We ran r2SCAN on TaNiRuPd (Pmmm) (remark: metallic, and in good metals electrons carry most of the heat) and found that its bulk over shear modulus is 2.10, its longitudinal sound speed is 5.55 km/s, its transverse sound speed is 3.00 km/s, its mean sound speed is 3.35 km/s, its Debye temperature is 414 K and its minimum lattice thermal conductivity is 1.1 W/(m K).